DFT results

r2SCAN gives 2H-aluminum phosphide(10-10) (top layer AlP, then AlP) a surface energy per unit area of 0.9 J/m².